FePt2Au (space group P4/mmm) / r2SCAN meta-GGA / cell volume V (Z = 1) 61.04 Å³